We ran DFT-PBEsol on SiGeP$_{2}$O (P2$_{1}$, No. 4) and found that its volume of the conventional unit cell is 185.1 Å³ and its number of formula units Z is 2.

We ran DFT-PBEsol on A15 V$_{3}$Pb (Pm-3n, No. 223) and found that its unit cell volume (Z = 2) is 121.8 Å³ and its volume per atom is 15.23 Å³.

When NbF$_{4}$ (I4/mmm, No. 139) is calculated with vdW-DF2, the cell volume V (Z = 2) is 140.8 Å³.

When SmRuGe (I4/mmm, No. 139) is calculated with DFT-r2SCAN, the unit cell volume (12 atoms) is 248.3 Å³.

We ran PBE+D3(BJ) on HfSSe (P-3m1) and found that its cell volume V is 137.0 Å³ and its number of atoms in the cell is 6.

We ran DFT-PBEsol on CdO (R3m, No. 160) and found that its cell volume V (hexagonal axes) is 290.0 Å³ and its number of atoms in the cell is 18.

When HfGeO$_{4}$ (Cmmm, No. 65) is calculated with SCAN, the volume of the conventional unit cell (12 atoms) is 130.0 Å³ and the volume per atom is 10.83 Å³.

We ran DFT-PBEsol on PdCu$_{5}$P (P4/mmm, No. 123) and found that its cell volume (Z = 1) is 89.46 Å³.

We ran DFT-PBEsol on Rb$_{2}$CuAuC$_{4}$ (Pmmm, No. 47) and found that its unit cell volume (8 atoms) is 202.2 Å³ and its volume per atom is 25.28 Å³.

When Sr$_{2}$SnO$_{4}$ (Pbam, No. 55) is calculated with DFT-PBEsol, the unit cell volume is 205.0 Å³ and the number of atoms in the cell is 14.

We ran DFT (LDA) on TiAgCu$_{2}$ (Fm-3m, No. 225) and found that its volume of the unit cell is 212.8 Å³, its number of atoms in the cell is 16 and its volume per atom is 13.30 Å³.

When tetragonal PbTiO3 (P4mm) is calculated with optB88-vdW, the volume of the unit cell is 64.52 Å³ and the number of atoms in the cell is 5.